At the r²SCAN+rVV10 level, K16LiV8Mn7H48 [No. 160] shows a calculated energy gap of 0.00 eV.
At the r²SCAN+rVV10 level, NiTeF2 [No. 13] shows a spontaneous magnetization of 0.33 T and an electron spin polarisation at εF of -3 %.
At the r2SCAN level, a dilute Cu solute in ScTi4N4 [C2/m] shows an enthalpy of dissolution per Cu atom of 3.06 eV, a dissolution energy of copper at saturation of 3.14 eV, a relaxation volume of the Cu solute of 9.2 Å^3 and a heat of solution at saturation minus that from the element of 0.07 eV.
According to r²SCAN+SOC, YAuTe2 [No. 38] (remark: The undoped crystal's own electrons and holes change the coefficient by 10 μV/K or more up to 10²¹ per cm³ at 300 K, up to 10²¹ at 600 K and up to 10²¹ at 900 K, and the second set's often at heavier doping and lower temperature too. Those values, of which some even have their sign reversed, hang on the overlap, and on giving electrons and holes the same relaxation time. r2SCAN can close a real gap. HSE06 gives these bands no gap) has an undoped c-axis Seebeck coefficient at 300 K of 2 μV K⁻¹, an undoped c-axis Seebeck coefficient at 600 K of 9 μV K⁻¹ and an undoped c-axis Seebeck coefficient at 900 K of 43 μV K⁻¹.
According to r2SCAN, Ba5Ir2O9 [No. 150] has an electron m* (∥ c) of 2.0 m_e.
At the r²SCAN+SOC level, HfCoRhPt [No. 47] shows a μ₀M_spin of 0.33 T.
At the r²SCAN+rVV10 level, BiAsSe [Pnma] (at 600 K) shows a lattice thermal conductivity along the a axis of 0.79 W m⁻¹ K⁻¹, a lattice thermal conductivity along the b axis of 2.1 W m⁻¹ K⁻¹ and a phonon thermal conductivity parallel to c of 0.60 W m⁻¹ K⁻¹.
According to r²SCAN with HSE06 band edges, Vac(Cl) in antiperovskite Na3OCl has a trap level Et − Ev (+/0) of 2.83 eV, a trap depth Ec − Et (+/0) of 0.75 eV, a trap level Et − Ev (0/-) of 3.46 eV and a trap depth Ec − Et (0/-) of 0.12 eV.